{"compound": "bilayer Sb2S2O", "method": "r2SCAN+rVV10", "work of separation W_sep [J/m^2]": 0.359, "tangential interface stiffness (Kt) [GPa/nm]": 20.4, "interlayer gap between outermost atomic planes [Å]": 2.031}